Computed values

strained cells' levels (r2SCAN, without spin-orbit coupling) gives RuSi2 (space group Cmce) a hole deformation potential of 1.5 eV.